Simulation summary

Ti₂Nb₆Pt in No. 12
functional: DFT (r2SCAN)
density of states at the Fermi energy: 1.09 per eV per atom